Calculated properties

Mg8NiRh3 in C2/m by SevenNet-l3i5 (machine-learned potential) → volume of the unit cell (24 atoms) 408.7 Å³